Calculated properties

Within LDA, the MoC gate on 2.8 nm of HfO2 over 0.4 nm of interfacial SiO2 is found to have a transistor threshold voltage VTH of 0.0528 V, a log₁₀ of the gate dielectric leakage of -5.46 A/cm², a gate effective work function of 4.26 eV and a W_sep of 2.26 J/m^2.
TiC/HfO2 (2.5 nm)/SiO2 (0.7 nm) gate stack with 3 vacancies in the oxygen plane, 4 vacancies in the contact plane and 3 N plus 1 O in the second plane was studied in r2SCAN, where its transistor threshold voltage VTH equals -0.393 V, its log₁₀ of the gate dielectric leakage equals -3.56 A/cm² and its gate effective work function equals 3.82 eV.
the NbC electrode on 2.4-nm-thick HfO2 and 0.7-nm-thick SiO2 with 1 aluminum atom(s) in the capping plane, 3 oxygen-plane and 4 contact-plane sites unoccupied, and 1 nitrogen atom(s) in the second plane was studied in PBE, where its transistor threshold voltage VTH equals 0.691 V, its log₁₀ of the gate dielectric leakage equals -9.40 A/cm², its channel charge Qch/q equals 0.348 10¹²/cm², its gate effective work function equals 4.90 eV and its W_sep equals 8.31 J/m^2.
WC/2.8 nm HfO2/0.4 nm SiO2 (O plane: 1 N, contact plane: 2 Mo + 2 Pt) was studied in drift-diffusion with the PBEsol/HSE06 barrier, where its transistor threshold voltage VTH equals 0.780 V and its channel charge Qch/q equals 0.0363 10¹²/cm².
TiN on 2.2 nm HfO2 and 0.7 nm SiO2, cap plane with 1 Al and 2 Zr, oxygen plane with 1 vacant, contact plane with 4 Pt was studied in PBE, where its transistor threshold voltage VTH equals 0.00747 V, its log₁₀ of the gate dielectric leakage equals -4.33 A/cm², its channel charge Qch/q equals 10.2 10¹²/cm², its gate effective work function equals 4.22 eV and its W_sep equals 3.04 J/m^2.